DFT (PBE) gives B2Ir3La (P6/mmm) a formation energy of -0.6 eV per atom. r2SCAN meta-GGA predicts that LaNi5Sb3 (Cmcm) has a volume of 18 Å³ per atom. DFT-LDA gives scheelite-type strontium molybdate(VI) a formation energy of -2.9 eV per atom. Experiment gives it a formation enthalpy of -370 kcal/mol (298 K). HSE06+D3 gives I4InLiO12 (P-1) a magnetic moment of 0.0 μB per atom. DFT (PBEsol) predicts that antiperovskite Sr3NSb (Pm-3m) (at 2 GPa) has a lowest optical phonon at the zone centre (negative if imaginary) of 76.95 cm⁻¹. r2SCAN+U predicts that AgCs2F6Ni (I4/mmm) has a density of 5.54 g/cm³. PET-OMat-S (machine-learned potential) gives ordered Hf0.25Zr0.75N (P4/mmm) a lowest optical phonon at the zone centre (negative if imaginary) of 115.1 cm⁻¹. r2SCAN+rVV10 gives AgCsHg2I6 (P1) a bulk modulus of 14 GPa.